Calculations on SrZn(SO4)2 (R-3, rhombohedral) with r2SCAN yield a mean Sr Bader volume of 16.9 Å³, a mean Zn Bader volume of 8.7 Å³, a mean S Bader volume of 3.4 Å³ and a mean O Bader volume of 13.5 Å³.

Calculations on Hf6Rh5Pd (Immm, orthorhombic) with r2SCAN yield a mean Hf Bader volume of 13.5 Å³, a mean Rh Bader volume of 21.4 Å³ and a mean Pd Bader volume of 21.1 Å³.

Calculations on Ta5Ga2Sn (Fmmm, orthorhombic) with r2SCAN yield a mean Ta Bader volume of 16.9 Å³, a mean Ga Bader volume of 16.5 Å³ and a mean Sn Bader volume of 21.5 Å³.

With r2SCAN, we obtain for CoNiPd (I4mm, tetragonal) a mean Co Bader volume of 10.7 Å³, a mean Ni Bader volume of 11.2 Å³ and a mean Pd Bader volume of 14.7 Å³.

With r2SCAN, we obtain for Li3Au4Al (I4/mmm) a mean Li Bader volume of 3.1 Å³, a mean Au Bader volume of 25.8 Å³ and a mean Al Bader volume of 6.8 Å³.

Calculations on Cs2Dy2Se3S (P3m1, trigonal) with r2SCAN+rVV10 yield a mean Cs Bader volume of 36.0 Å³, a mean Dy Bader volume of 16.5 Å³, a mean Se Bader volume of 36.2 Å³ and a mean S Bader volume of 32.9 Å³.

Calculations on Ga7Se10 (R32, rhombohedral) with r2SCAN+rVV10 yield a mean Ga Bader volume of 14.5 Å³ and a mean Se Bader volume of 32.4 Å³.

With r2SCAN+rVV10, we obtain for C13H14CoN2O8S2 (P-1, triclinic) a mean N Bader volume of 13.1 Å³, a mean H Bader volume of 4.9 Å³, a mean Co Bader volume of 9.3 Å³, a mean C Bader volume of 10.1 Å³, a mean O Bader volume of 17.3 Å³ and a mean S Bader volume of 5.0 Å³.